Calculated properties

Formula & Space group & Functional & Result \\
\hline
lanthanum nickel hafnium sulfide (La2NiHfS5) & Cmc21, #36 & r2SCAN meta-GGA & energy above the ground-state hull 50 meV per atom; E_coh 5.72 eV per atom; DOS(EF) 0.06 per eV per atom; γ_bare 1.35 mJ/(mol K²); crystal density 6.04 g/cc; formation energy per atom including spin-orbit coupling -1.978 eV per atom \\
cerium nickel phosphide (CeNiP2) & I-4m2, #119 & r2SCAN meta-GGA & energy above the ground-state hull 0.0 meV per atom; E_coh 5.02 eV per atom; DOS(EF) 0.51 per eV per atom; γ_bare 4.76 mJ/(mol K²); crystal density 6.33 g/cc \\